First-principles data

rubidium ruthenium arsenide Rb$_2$RuAs$_2$ in Fd$\bar{3}$m
functional: DFT (r2SCAN)
unit cell volume: 1242 Å³
number of formula units Z: 8

strontium zinc germanide SrZn$_4$Ge$_3$ in P4/mmm
functional: DFT (r2SCAN)
unit cell volume (8 atoms): 153.9 Å³

scandium tungsten nitride Sc$_3$WN$_5$ in C2/m
functional: DFT (r2SCAN)
unit cell volume (36 atoms): 437.8 Å³

B4 MgSe
functional: DFT-PBEsol
unit cell volume (4 atoms): 104.6 Å³

intermetallic NiW$_2$ in Fm$\bar{3}$m
functional: r²SCAN+rVV10
unit cell volume (Z = 4): 187.4 Å³

ZnSb$_2$Te in R3m
functional: rev-vdW-DF2
unit cell volume (hexagonal axes): 377.5 Å³
number of formula units Z: 3

NbSSe in P6$_3$mc
functional: PBE+D3(BJ)
unit cell volume: 120.7 Å³
number of formula units Z: 2

intermetallic K$_2$Au in P6/mmm
functional: AM05
unit cell volume: 94.04 Å³
number of formula units Z: 1
volume per atom: 31.35 Å³

cadmium zinc oxide CdZn$_4$O$_5$ in I$\bar{4}$
functional: DFT (r2SCAN)
unit cell volume: 251.3 Å³
number of formula units Z: 2
volume per atom: 12.56 Å³

intermetallic YScPt$_2$ in Fm$\bar{3}$m
functional: DFT-PBEsol
unit cell volume: 303.8 Å³
number of atoms in the cell: 16
volume per atom: 18.99 Å³

barium tin arsenide BaSnAs in P2$_1$/m
functional: HISS
unit cell volume (6 atoms): 194.7 Å³
volume per atom: 32.46 Å³

In5P2As3 in C2
functional: DFT (LDA)
unit cell volume (20 atoms): 530.2 Å³

gold scandium sulfide AuScS$_2$ in R$\bar{3}$m
functional: DFT-PBEsol
unit cell volume (hexagonal axes, Z = 3): 264.2 Å³

Au$_3$Na$_2$KSbP in R3m
functional: PET-OMAD-S (machine-learned potential)
unit cell volume (hexagonal axes): 581.8 Å³
number of atoms in the cell: 24
volume per atom: 24.24 Å³

ordered PbS$_{0.5}$Se$_{0.5}$ in P4/mmm
functional: DFT (r2SCAN)
unit cell volume (4 atoms): 111.5 Å³

MoGeSi in I4mm
functional: DFT (LDA)
unit cell volume (Z = 2): 83.19 Å³
volume per atom: 13.86 Å³

tantalum titanium carbide TaTiC$_2$ in P$\bar{6}$m2
functional: PET-OMat-S (machine-learned potential)
unit cell volume (4 atoms): 50.88 Å³

molybdenum fluoride MoF$_5$ in C2/m
functional: r²SCAN+U+rVV10
unit cell volume (Z = 8): 640.3 Å³
volume per atom: 13.34 Å³

strontium aluminum titanium oxide SrAl$_2$TiO$_6$ in P4/mmm
functional: DFT-PBEsol
unit cell volume: 98.05 Å³
number of formula units Z: 1

calcium iron telluride CaFe$_2$Te$_4$ in Imma
functional: DFT-PBE
unit cell volume: 792.6 Å³
number of formula units Z: 4

intermetallic GdMgGa in P$\bar{6}$2m
functional: DFT (r2SCAN)
unit cell volume (9 atoms): 206.7 Å³
volume per atom: 22.97 Å³

Hg3SeTe2 in P63mc
functional: WC
unit cell volume (12 atoms): 391.1 Å³
volume per atom: 32.60 Å³

Hg$_7$S$_4$Se$_3$ in R3m
functional: PET-MAD-S 1.6+D3(BJ) (machine-learned potential)
unit cell volume (hexagonal axes, Z = 3): 1143 Å³

intermetallic CuSn$_4$ in Ccce
functional: WC
unit cell volume (Z = 4): 477.0 Å³